| compound | symmetry | system | theory | remark | result |
|---|---|---|---|---|---|
| La8CuSn2 | C2/m | - | r²SCAN | - | bulk modulus B 35 GPa |
| Nd5Co19B6 | P6/mmm | - | r²SCAN | - | L* (CIELAB colour) 80; colour parameter a* 1; colour coordinate b* 2; chroma in the CIE L*a*b* colour space 3 |
| Si3Ge(110) [P-4m2] [diamond structure (100)]/KZnF3(100) [Pm-3m] heterointerface | - | - | r²SCAN+rVV10 with HSE06 band edges | - | valence band offset Ev(Si3Ge) − Ev(KZnF3) 2.99 eV; conduction band offset Ec(Si3Ge) − Ec(KZnF3) -2.56 eV |
| ZrTeSe | P-3m1 | - | rev-vdW-DF2 | - | D(E) averaged from about 0.4 eV below to about 0.4 eV above EF 0.297 states/eV per atom |
| RaZnCl2F2 | Cmc21 | - | r²SCAN | - | G-modulus 10 GPa; E 28 GPa |
| Co3AuO6 | C2/m | - | HSE | - | cell volume per atom 10.5 Å^3/atom |
| RbCoH4 | C2/m | - | HSE | - | calculated band gap 2.19 eV |
| amorphous Ge17Te45Se38 | - | - | r²SCAN+rVV10 | a learned potential made the glass; this method failed its lab check; its conductivities tend to be low | Allen-Feldman thermal conductivity at room temperature 0.122 W/(m·K); thermal diffusivity (300 K) 0.102 mm²/s |
| CsFe2Se3 | Cmcm | 300 K | r²SCAN+rVV10 | - | phononic part of the thermal conductivity 1.3 W/(m·K); monoisotopic lattice thermal conductivity 1.4 W/(m·K); lattice thermal conductivity of a polycrystal with 100 nm grains 1.1 W/(m·K); lattice component of thermal diffusivity 0.94 mm²/s; volumetric heat capacity at constant volume 1.43 MJ/(m³ K); heat-capacity-weighted mean anharmonic linewidth relative to frequency (%) 1.7 |
| Cs2InAlF6 | Fm-3m | - | derived from HSE06, and from the study of self-trapping (r²SCAN, with the carrier's self-interaction removed), with any spin-orbit correction | - | calculated band gap (including any spin-orbit correction) minus the self-trapped hole level depth 1.49 eV |
| VCrFe2 | F-43m | (110) surface, 4.0 Å film | AM05 | - | E_vac − EF 4.42 eV |
| Pd(111) [Fm-3m]/ThIr5(0001) [P6/mmm] stack | - | - | r²SCAN+rVV10 | - | work of separation W_sep 4.39 J m⁻²; shortest nearest-neighbour distance across the interface 2.66 angstrom; work function of Pd minus that of ThIr5 -0.07 eV |
| Zr8C4S | P-4m2 | - | SCAN | - | D(E) averaged from about 0.4 eV below to about 0.4 eV above EF 0.449 states/eV per atom |
| GaP | - | interstitial Ca (Ca_i) diffusion, q = +2 | RPA+ on r²SCAN's orbitals | - | ΔEm for three-dimensional migration 1.63 eV |
| RuO2 | P42/mnm | +3.38% shear strain between [100] and [001] | PET-OMat-S (machine-learned potential) | - | energy difference ΔE with respect to the unstrained lattice 4.371 meV atom⁻¹; shear stress 3.887 GPa |
| HgZn2S3 | P21 | - | HSE | - | calculated widest DOS gap near the Fermi level EF 1.862 eV; calculated HOMO-LUMO energy gap ΔEHL 1.862 eV |
| Ti4Pd2Pt3 | C2/m | - | r²SCAN | - | palladium electric field gradient (Vzz) 9.99 ×10²¹ V/m²; palladium electric field gradient (EFG) asymmetry parameter 0.20; size of the Pd NMR quadrupolar coupling CQ 159 MHz; highest NQR transition frequency for Pd 47.5 MHz |
| L10 PdAg | - | - | r²SCAN | - | cell volume per atom 16.0 Å^3/atom |
| HfS2 | P63/mmc | S vacancy (VS), under the most favorable growth conditions for the defect | r²SCAN+rVV10 with HSE06 band edges | further charges may be stable | E_f(q = +2, EF = E_VBM) -0.52 eV; E_f(q = +1, EF = E_VBM) 1.04 eV |
| KZn2(BO3)Cl2 | R32 | K vacancy | r²SCAN with HSE06 band edges | - | zero-phonon line energy E_ZPL for capture of an electron by the defect with charge 0 4.39 eV; lattice relaxation energy for electron capture by the 0 charge state 1.59 eV; average phonon energy ⟨ħω⟩ for electron trapping at a defect of charge 0 53 meV; configuration-coordinate crossing-point barrier for electron capture by the 0 charge state 1.24 eV; luminescence band maximum for radiative capture of an electron by the defect with charge 0 2.80 eV; full width at half maximum of the emission band at room temperature for electron capture at charge 0 0.78 eV |
| Dy3S2Cl5 | Pnma | - | r²SCAN | - | VB1–VB2 splitting 0.00 eV |
| C4H5AgN4O3 | P21 | - | r²SCAN+rVV10 | - | layer thickness between outermost atomic planes 9.21 angstrom; bulk interlayer spacing 7.69 angstrom; shortest interlayer contact distance d_min 2.00 angstrom |
| Ni5Au | Cmmm | - | r²SCAN | - | magnetization M 0.62 μB per atom |
| CsKPtBi2 | Pmma | - | r²SCAN+rVV10 shifted to the HSE06 gap | - | direct-transition absorption coefficient α(589 nm) 31 per μm; limiting efficiency of a 0.5-micrometre-thick solar cell based on the direct absorption spectrum 11.7 % |
| YSc3In2N6 | P3m1 | (10-10) plane strained biaxially by +3% | HISS | - | cell volume per atom 12.6 Å^3/atom |
| 1T-CrS2 | - | - | r²SCAN+rVV10 | - | 3d-projected electron count per Cr site in the occupied bands 4.8; Cr 3d-band center vs. EF (occupied states) -2.29 eV; 3p-projected electron count per S site in the occupied bands 4.4; S 3p-band center vs. EF (occupied states) -2.91 eV |
| Mn2Co3Pt2Ni | I-4m2 | - | PET-OMat-S (machine-learned potential) | - | G_Hill 150.3 GPa; isotropic Young's modulus in the Voigt–Reuss–Hill (VRH) scheme 370.5 GPa; elastic stiffness coefficient c11 342.5 GPa; elastic stiffness coefficient c12 165.6 GPa; elastic stiffness coefficient c13 173.0 GPa; elastic stiffness coefficient c33 372.8 GPa |
| C2H9N4O5P | P-1 | - | r²SCAN+rVV10 shifted to the HSE06 gap | - | long-wavelength index of refraction 1.57; electronic contribution to the dielectric constant 2.47; refractive index at 589 nm 1.59; birefringence in the long-wavelength limit 0.195; birefringence Δn at 589 nm 0.208; constringence 52 |
| Ga2GeBi | I-42d | neutral Ge vacancy (VGe), 32-atom supercell | GGA-PBEsol | - | D(E) averaged from about 0.4 eV below to about 0.4 eV above EF 0.514 states/eV per atom |
| Ag2AlBS4 | I-4 | Sr-on-Ag substitution (SrAg), 2c site (0, 0.5, 0.25), most favorable growth conditions for this defect | r²SCAN with HSE06 band edges | - | formation energy with the Fermi level at midgap 1.89 eV |
| TmZnGa | P63/mmc | - | r²SCAN | - | spectral position of the reflectivity minimum 470 nm; R at the reflectance dip 38 % |
| TlNiAu2O6 | C2/c | - | r²SCAN+U | - | thallium electric field gradient (Vzz) -24.4 ×10²¹ V/m²; thallium electric field gradient (EFG) asymmetry parameter 0.13; nickel electric field gradient (Vzz) 2.64 ×10²¹ V/m²; size of the Ni NMR quadrupolar coupling CQ 10.3 MHz; highest NQR transition frequency for Ni 5.19 MHz |